First-principles data

- GaAlH4S2BrCl5 [P1], gap: G0W0: the Bethe-Salpeter equation (on r²SCAN's bands) binding energy of the lowest singlet exciton by the Bethe-Salpeter equation 1.472 eV, height of the first bright exciton above the lowest singlet 402 meV, separation of the lowest singlet from the first that isn't dark 0.000 meV, total oscillator strength of the first bright exciton 0.68 per nm³, best-polarised oscillator strength of the first bright exciton 2.0 per nm³, height of the lowest singlet exciton above the lowest triplet 366.2 meV